Calculated properties

| crystal | symmetry | functional | result |
|---|---|---|---|
| monoclinic AgCu2O10S2 | C2/m | r2SCAN+SOC | local orbital moment on Cu with [0.83 0 1] as the spin quantisation axis 0.005 Bohr magnetons; μ_orb of Cu (spins ∥ b) 0.005 Bohr magnetons |
| orthorhombic Cr2BiSbO8 | Cmmm | r2SCAN+SOC | orbital magnetic moment of chromium with spins along c -0.034 Bohr magnetons |
| Ti5CoNi4 | P4/mmm | r2SCAN+SOC | orbital magnetic moment of cobalt with spins along c 0.037 Bohr magnetons; mL(Co) with spins along the a direction 0.038 Bohr magnetons |
| orthorhombic IrRuV2 | Cmcm | r2SCAN+SOC | μ_orb of V (spins ∥ b) 0.013 Bohr magnetons; μ_orb of Ru (spins ∥ b) -0.003 Bohr magnetons; μ_orb of Ir (spins ∥ b) -0.004 Bohr magnetons; mL(V) with spins along the a direction 0.001 Bohr magnetons; mL(Ru) with spins along the a direction 0.002 Bohr magnetons |
| cubic Fe2Sc | Fd-3m | r2SCAN+SOC | mL(Sc) with spins along the a direction -0.003 Bohr magnetons; mL(Fe) with spins along the a direction 0.034 Bohr magnetons |
| orthorhombic RhNiCo2 | Pmma | r2SCAN+SOC | μ_orb of Ni (spins ∥ b) 0.057 Bohr magnetons; mL(Ni) with spins along the a direction 0.053 Bohr magnetons |
| Zr2Ni9Cu | P4/mmm | r2SCAN+SOC | orbital magnetic moment of copper with spins along c 0.003 Bohr magnetons; mL(Cu) with spins along the a direction 0.003 Bohr magnetons |
| tetragonal Ir4CoLa2P3 | P-4m2 | r2SCAN+SOC | orbital magnetic moment of cobalt with spins along c 0.062 Bohr magnetons; Co orbital moment for magnetization along [110] 0.068 Bohr magnetons |
| tetragonal Co3FeZr4 | I4/mmm | r2SCAN+SOC | orbital magnetic moment of iron with spins along c 0.022 Bohr magnetons |
| orthorhombic NiFe4 | Fmmm | r2SCAN+SOC | μ_orb of Ni (spins ∥ b) 0.060 Bohr magnetons; mL(Ni) with spins along the a direction 0.048 Bohr magnetons |
| tetragonal AuCuRhMn | I-4m2 | r2SCAN+SOC | orbital magnetic moment of copper with spins along c 0.003 Bohr magnetons; orbital magnetic moment of gold with spins along c 0.031 Bohr magnetons |
| cubic GaIrFeMn | F-43m | r2SCAN+SOC | mL(Mn) with spins along the a direction 0.039 Bohr magnetons; mL(Fe) with spins along the a direction 0.058 Bohr magnetons; mL(Ir) with spins along the a direction 0.044 Bohr magnetons; mL(Ga) with spins along the a direction 0.005 Bohr magnetons |
| monoclinic Pt8FeV2 | C2/m | r2SCAN+SOC | μ_orb of V (spins ∥ b) 0.057 Bohr magnetons |
| cubic RuNi8Se8 | Fm-3m | r2SCAN+SOC | mL(Ni) with spins along the a direction 0.009 Bohr magnetons |
| hexagonal Al3FeTa2 | P6_3/mmc | r2SCAN+SOC | orbital magnetic moment of tantalum with spins along c -0.008 Bohr magnetons; orbital magnetic moment of iron with spins along c 0.142 Bohr magnetons; mL(Fe) with spins along the a direction 0.114 Bohr magnetons |
| Ti5VAu2 | P-4m2 | r2SCAN+SOC | μ_orb of V (spins ∥ b) -0.018 Bohr magnetons; mL(V) with spins along the a direction -0.019 Bohr magnetons; mL(Au) with spins along the a direction 0.005 Bohr magnetons |
| tetragonal ZnCo2Zr2 | P4/mbm | r2SCAN+SOC | orbital magnetic moment of zirconium with spins along c -0.004 Bohr magnetons; orbital magnetic moment of cobalt with spins along c 0.049 Bohr magnetons; Co orbital moment for magnetization along [1 −1 0] 0.055 Bohr magnetons |
| Nb5W4Mn | P4/mmm | r2SCAN+SOC | orbital magnetic moment of manganese with spins along c 0.015 Bohr magnetons |
| YCoNiP2 | I-4m2 | r2SCAN+SOC | orbital magnetic moment of cobalt with spins along c 0.046 Bohr magnetons; mL(Co) with spins along the a direction 0.041 Bohr magnetons; mL(Ni) with spins along the a direction 0.009 Bohr magnetons |
| tetragonal Ir2VNb | P4/mmm | r2SCAN+SOC | mL(Nb) with spins along the a direction 0.002 Bohr magnetons; mL(V) with spins along the a direction 0.017 Bohr magnetons; orbital magnetic moment of niobium with spins along c 0.000 Bohr magnetons; orbital magnetic moment of vanadium with spins along c 0.055 Bohr magnetons |
| cubic Cs2LiFeC6N6 | Fm-3m | r2SCAN+SOC | Fe orbital moment for magnetization along [1 1 −1] 0.002 Bohr magnetons; Fe orbital moment for magnetization along [1 −1 0] 0.033 Bohr magnetons |
| cubic Cr2GaTe4 | Fd-3m | r2SCAN+SOC | mL(Cr) with spins along the a direction 0.010 Bohr magnetons; mL(Te) with spins along the a direction 0.006 Bohr magnetons |
| Sc2FeAgC | P4/mmm | r2SCAN+SOC | orbital magnetic moment of silver with spins along c -0.005 Bohr magnetons; mL(Ag) with spins along the a direction -0.001 Bohr magnetons |
| GeV(BO3)2 | R-3 | r2SCAN+SOC | μ_orb of V (spins ∥ b) -0.027 Bohr magnetons |